Calculations on B3 BeS with r2SCAN meta-GGA yield a conventional cell volume of 115.4 Å³, a number of atoms in the cell of 8 and a volume per atom of 14.42 Å³.

With DFT (PBEsol), we obtain for MnAu6Ag2 [C2/m] a volume of the unit cell of 298.8 Å³, a number of atoms in the cell of 18 and a volume per atom of 16.60 Å³.

With GFN1-xTB (tight binding), we obtain for fcc Pt a unit-cell volume of 69.27 Å³ and a number of atoms in the cell of 4.

Calculations on TiWN₂ [P6̄m2, No. 187] with rSCAN yield a cell volume V of 39.66 Å³, a number of atoms in the cell of 4 and a volume per atom of 9.914 Å³.

With r2SCAN meta-GGA, we obtain for NbSbO₄ [C2/c, No. 15] a unit cell volume of 317.3 Å³ and a number of atoms in the cell of 24.

Calculations on Ba₃B₂ [I4/mmm, No. 139] with r2SCAN meta-GGA yield a unit-cell volume of 2042 Å³, a number of atoms in the cell of 50 and a volume per atom of 40.84 Å³.

With DFT (PBEsol), we obtain for Ni₅PtAl₂ [I4/mmm, No. 139] a unit cell volume (16 atoms) of 185.8 Å³.

Calculations on CuGaTeS [Cc, No. 9] with r2SCANh yield a unit-cell volume of 361.1 Å³ and a number of formula units Z of 4.

With DFT-LDA, we obtain for AgCu₂SiS₄ [I4̄2m, No. 121] a cell volume of 283.6 Å³ and a number of formula units Z of 2.

Calculations on V₂ZnN [P6₃/mmc, No. 194] with MACE-MPA-0 (machine-learned potential) yield a volume of the unit cell of 93.01 Å³ and a number of atoms in the cell of 8.

Calculations on Tb2Mn12P7 [P-6] with DFT (PBE) yield a unit-cell volume (21 atoms) of 269.4 Å³.

With DFT (PBEsol), we obtain for HfSi [Fm-3m] a cell volume (Z = 4) of 148.9 Å³.

Calculations on La₂NiO₄ [Immm, No. 71] with r2SCAN+U yield a volume of the conventional unit cell (Z = 2) of 203.0 Å³.

Calculations on Sr2AlNbO6 [Fm-3m] with PET-OMAD-S (machine-learned potential) yield a unit-cell volume of 468.8 Å³, a number of atoms in the cell of 40 and a volume per atom of 11.72 Å³.

With HISS+SOC, we obtain for Zn₂As₂O₇ [C2/c, No. 15] a volume of the conventional unit cell of 546.1 Å³ and a number of formula units Z of 4.

With vdW-DF-cx, we obtain for LaFeCo₂ [R3̄m, No. 166] a unit cell volume (hexagonal axes, Z = 3) of 201.5 Å³ and a volume per atom of 16.79 Å³.

With PET-MAD-S 1.6 (machine-learned potential), we obtain for hexagonal LiO [P6₃/mmc, No. 194] a unit cell volume (8 atoms) of 63.04 Å³ and a volume per atom of 7.880 Å³.

Calculations on CdI2-type FeBr₂ with rev-vdW-DF2 yield a volume of the unit cell (3 atoms) of 72.64 Å³.

With DFT (PBEsol), we obtain for NiZnCl₆ [R3̄, No. 148] a unit cell volume (hexagonal axes) of 470.6 Å³ and a number of atoms in the cell of 24.

With GAM, we obtain for Ag₂MgZnAs₂ [P4̄m2, No. 115] a cell volume V of 133.6 Å³ and a number of formula units Z of 1.

Calculations on GdAgSb₂ [P4/nmm, No. 129] with r2SCAN meta-GGA yield a unit cell volume (8 atoms) of 199.4 Å³ and a volume per atom of 24.93 Å³.

Calculations on rutile-type CaCl₂ with r2SCAN meta-GGA yield a unit-cell volume (6 atoms) of 170.5 Å³.

With DFT (PBEsol), we obtain for Co₂Pt₂PdNi [P4mm, No. 99] a unit cell volume of 76.87 Å³ and a number of atoms in the cell of 6.

Calculations on Nb₂MoRu₉ [P3̄m1, No. 164] with r2SCAN+rVV10 yield a cell volume V of 170.8 Å³, a number of atoms in the cell of 12 and a volume per atom of 14.24 Å³.